Computed values

Q: What does HSE06 hybrid DFT give for AuCdRhZn3 (space group I4/mmm)?
A: The cell volume (Z = 4) is 376.1 Å³.

Q: What does GGA-PBEsol give for ordered Ge0.25Si0.75O2 (space group C2/m)?
A: The cell volume (24 atoms) is 199.7 Å³.